DFT results

- Fe2Se3 in No. 12: DFT (r2SCAN) mean phonon frequency 135 1/cm, Debye temperature from the mean lattice vibrational frequency 259 K, largest gap in the vibrational density of states (VDOS) 0 1/cm, zero-point energy 25.1 meV atom⁻¹, specific heat at constant volume at 298 K 0.344 J g⁻¹ K⁻¹
- Mg2MnHfO6 in No. 146: r²SCAN+U average Mg vibrational frequency ω_av 330 1/cm, average Mn vibrational frequency ω_av 342 1/cm, average Hf vibrational frequency ω_av 159 1/cm, average O vibrational frequency ω_av 457 1/cm
- La3MnFeS7 in No. 173: DFT (r2SCAN) average La vibrational frequency ω_av 102 1/cm, average Mn vibrational frequency ω_av 143 1/cm, average Fe vibrational frequency ω_av 214 1/cm, average S vibrational frequency ω_av 220 1/cm
- SrGe(PO4)2 in No. 15: DFT (r2SCAN) average Sr vibrational frequency ω_av 121 1/cm, average Ge vibrational frequency ω_av 288 1/cm, average P vibrational frequency ω_av 656 1/cm, average O vibrational frequency ω_av 534 1/cm
- Rb2MoS4 in No. 62: r²SCAN+rVV10 average Rb vibrational frequency ω_av 70 1/cm, average Mo vibrational frequency ω_av 236 1/cm, average S vibrational frequency ω_av 217 1/cm
- ZnMn3O7·3H2O in R-3: r²SCAN+U+rVV10 average Zn vibrational frequency ω_av 165 1/cm, average Mn vibrational frequency ω_av 347 1/cm, average O vibrational frequency ω_av 470 1/cm, average H vibrational frequency ω_av 1664 1/cm
- Tl3V5O14 in No. 157: DFT (r2SCAN) average Tl vibrational frequency ω_av 42 1/cm, average V vibrational frequency ω_av 378 1/cm, average O vibrational frequency ω_av 414 1/cm
- TiSe3 in No. 11: r²SCAN+rVV10 average Ti vibrational frequency ω_av 234 1/cm, average Se vibrational frequency ω_av 144 1/cm
- Ag2CuTaTe4 in No. 111: r²SCAN+rVV10 average Ag vibrational frequency ω_av 97 1/cm, average Cu vibrational frequency ω_av 144 1/cm, average Ta vibrational frequency ω_av 139 1/cm, average Te vibrational frequency ω_av 120 1/cm
- Rb2WBr6 in No. 12: r²SCAN+U+rVV10 average Rb vibrational frequency ω_av 55 1/cm, average W vibrational frequency ω_av 130 1/cm, average Br vibrational frequency ω_av 105 1/cm
- rhombohedral Cr2S3: DFT (r2SCAN) average Cr vibrational frequency ω_av 225 1/cm, average S vibrational frequency ω_av 275 1/cm
- NaYRuH6 in No. 216: DFT (r2SCAN) average Na vibrational frequency ω_av 199 1/cm, average Y vibrational frequency ω_av 150 1/cm, average Ru vibrational frequency ω_av 196 1/cm, average H vibrational frequency ω_av 1091 1/cm
- SrCo2F6 in No. 162: r²SCAN+U average Sr vibrational frequency ω_av 138 1/cm, average Co vibrational frequency ω_av 219 1/cm, average F vibrational frequency ω_av 271 1/cm
- α-B2O3: DFT (r2SCAN) average B vibrational frequency ω_av 906 1/cm, average O vibrational frequency ω_av 587 1/cm
- DyMgSn in I4/mmm: DFT (r2SCAN) average Dy vibrational frequency ω_av 96 1/cm, average Mg vibrational frequency ω_av 206 1/cm, average Sn vibrational frequency ω_av 116 1/cm
- Sr2MnTiO6 in P4/mmm: r²SCAN+U average Sr vibrational frequency ω_av 137 1/cm, average Mn vibrational frequency ω_av 321 1/cm, average Ti vibrational frequency ω_av 312 1/cm, average O vibrational frequency ω_av 400 1/cm
- Na6CeO5 in No. 107: DFT (r2SCAN) average Na vibrational frequency ω_av 205 1/cm, average Ce vibrational frequency ω_av 159 1/cm, average O vibrational frequency ω_av 320 1/cm
- Zn2PN3 in No. 36: DFT (r2SCAN) average Zn vibrational frequency ω_av 187 1/cm, average P vibrational frequency ω_av 556 1/cm, average N vibrational frequency ω_av 624 1/cm
- Rb2Al2Sb3 in No. 12: r²SCAN+rVV10 mean phonon frequency 130 1/cm, Debye temperature from the mean lattice vibrational frequency 250 K, largest gap in the vibrational density of states (VDOS) 35 1/cm, zero-point energy 24.2 meV atom⁻¹, specific heat at constant volume at 298 K 0.283 J g⁻¹ K⁻¹
- spinel Y2CdS4 in Fd-3m: r²SCAN+rVV10 average Y vibrational frequency ω_av 149 1/cm, average Cd vibrational frequency ω_av 98 1/cm, average S vibrational frequency ω_av 233 1/cm
- Nb2O3 in No. 15: DFT (r2SCAN) mean phonon frequency 372 1/cm, Debye temperature from the mean lattice vibrational frequency 713 K, largest gap in the vibrational density of states (VDOS) 31 1/cm, zero-point energy 69.1 meV atom⁻¹, specific heat at constant volume at 298 K 0.404 J g⁻¹ K⁻¹
- 4H-NbSe2: r²SCAN+rVV10 average Nb vibrational frequency ω_av 197 1/cm, average Se vibrational frequency ω_av 167 1/cm
- NbP in I41md: DFT (r2SCAN) average Nb vibrational frequency ω_av 213 1/cm, average P vibrational frequency ω_av 333 1/cm
- SrZnMnF6 in No. 149: r²SCAN+U average Sr vibrational frequency ω_av 135 1/cm, average Zn vibrational frequency ω_av 190 1/cm, average Mn vibrational frequency ω_av 207 1/cm, average F vibrational frequency ω_av 259 1/cm